DFT results

We ran DFT (r2SCAN) on TiV4Mo3 [P4/mmm] and found that its bare intraband plasma frequency ħω_p is 6.42 eV, its lowest bulk plasmon energy is 10.82 eV, its quasi-static Q_LSPR (−ε_1/ε_2) at 633 nm is 0.01, its opaque-surface solar absorptance α_sol is 35 %, its daylight transmittance of a 10 nm film is 16 % and its width of the energy range where the principal components of Re ε differ in sign is 0.00 eV. When substitutional La on the Hf site (La_Hf) in ferroelectric orthorhombic hafnium dioxide is calculated with hybrid DFT (HSE06) (remark: the host may rearrange around La_Hf(+2); shallow levels aren't counted), the highest charge state in which the defect is stable is 2 e. We ran r2SCAN+rVV10 on SbPO4 [P21/m] and found that its total magnetic moment per atom is 0.0 μ_B/atom. When CuCd2GaS4 [Cm] is calculated with r2SCAN + spin-orbit coupling (remark: The undoped crystal's own electrons and holes change the coefficient by 10 μV/K or more up to 10¹⁸ per cm³ at 300 K, up to 10¹⁹ at 600 K and up to 10²⁰ at 900 K, and the second set's often at heavier doping and lower temperature too. Those values, of which some even have their sign reversed, hang on the gap, and on giving electrons and holes the same relaxation time. r2SCAN usually makes a gap too narrow. HSE06 gives these bands a gap of 1.13 eV), the intrinsic S at room temperature is -302 μV/K, the intrinsic S at 600 K is -166 μV/K and the intrinsic S at 900 K is -130 μV/K.